formula, symmetry, system, theory, remark, formation energy with Fermi level in mid gap [eV]
InAsS3, Cmc2_1, "N_S, 4a site at x = 0, y = 0.08, z = 0.34, growth conditions giving the lowest defect formation energy", r²SCAN+rVV10 with HSE06 band edges, -, 2.50
CdAlSbTe, R3m, "Al_Cd, optimal growth conditions for forming the defect", r²SCAN+rVV10 with HSE06 band edges, -, 0.21
Mg2SnS4, Pnma, "F_S, Wyckoff position 8d at (0.17, 0.5, 0.24), chemical potential limit that minimizes the defect formation energy", r²SCAN with HSE06 band edges, further charges may be stable, 1.68
GeSiS3, P21/c, "S vacancy, site 4e at 0.51 0.74 0.8, in the growth that favours it most", r²SCAN+rVV10 with HSE06 band edges, further charges may be stable, 2.07
CuGa3As2Se2, P-4m2, "As_Se, optimal growth conditions for forming the defect", r²SCAN with HSE06 band edges, further charges may be stable, 0.54
stannite copper zinc silicon sulfide, I-42m, "Cu_Zn, optimal growth conditions for forming the defect", r²SCAN with HSE06 band edges, -, -0.37
Ag2SnTeS2, Imm2, "V_Te, optimal growth conditions for forming the defect", r²SCAN+rVV10 with HSE06 band edges, -, 1.20
Na14Mg2Te9, P-3, "Na_Mg, optimal growth conditions for forming the defect", r²SCAN+rVV10 with HSE06 band edges, further charges may be stable, 0.35